Calculated properties

(010)-oriented Sr2Pt2In surface (No. 15), slab thickness = 8.9 Å | r²SCAN+SOC | work function: 3.1 eV